First-principles data

At the r²SCAN level, RbNdO2 (space group R-3m) shows a volume of the conventional unit cell (hexagonal axes, 12 atoms) of 223.5 Å³.
At the SevenNet-0 (machine-learned potential) level, monoclinic Sn$_2$Nb$_2$O$_7$ (space group C2/m, No. 12) shows a volume of the conventional unit cell (22 atoms) of 330.4 Å³ and a volume per atom of 15.02 Å³.
At the GGA-PBEsol level, rock-salt GeTe shows a volume of the conventional unit cell (8 atoms) of 204.8 Å³.
At the GGA-PBEsol level, hexagonal CrS (space group P6$_3$/mmc, No. 194) (remark: not the ground state) shows a cell volume (4 atoms) of 53.43 Å³ and a volume per atom of 13.36 Å³.
According to LDA, rhombohedral PtCo$_2$Ni$_2$Si$_{10}$ (space group R3m, No. 160) has a volume of the conventional unit cell (hexagonal axes, Z = 3) of 590.5 Å³.
According to MACE-MPA-0 (machine-learned potential), trigonal Sr$_3$ZrFeRuO$_9$ (space group P3m1, No. 156) has a volume of the conventional unit cell (Z = 1) of 199.1 Å³.
At the r²SCAN level, monoclinic Pb$_3$Hf$_2$SnO$_9$ (space group Cm, No. 8) shows a conventional cell volume of 422.6 Å³ and a number of formula units Z of 2.
According to SevenNet-l3i5 (machine-learned potential), trigonal CuSnSb (space group P3m1, No. 156) has a volume of the unit cell of 75.09 Å³ and a number of formula units Z of 1.
At the r2SCAN+rVV10 level, orthorhombic La$_3$SbS$_6$ (space group Cmc2$_1$, No. 36) shows a unit cell volume (Z = 4) of 1084 Å³.
According to r²SCAN, tetragonal Zr$_5$FeAu$_2$ (space group I4/mcm, No. 140) has a cell volume V of 638.7 Å³, a number of atoms in the cell of 32 and a volume per atom of 19.96 Å³.
At the r²SCAN level, hexagonal Y$_6$PtSb$_2$ (space group P$\bar{6}$2m, No. 189) shows a unit cell volume (9 atoms) of 248.4 Å³.
According to GGA-PBEsol, MgRuO4 (space group Pnc2) has a cell volume V (Z = 2) of 125.4 Å³.
According to r²SCAN, KAg2PS4 (space group I-42m) has a unit cell volume (16 atoms) of 362.6 Å³.
At the EAM (force field) level, tetragonal CoNi$_2$Cu (space group P4mm, No. 99) shows a unit-cell volume (Z = 1) of 44.68 Å³.
At the LDA level, BaSr (space group Pm-3m) shows a cell volume V of 102.5 Å³ and a number of formula units Z of 1.
According to r²SCAN, Ca2AgN (space group Cmcm) has a cell volume V of 322.7 Å³ and a number of atoms in the cell of 16.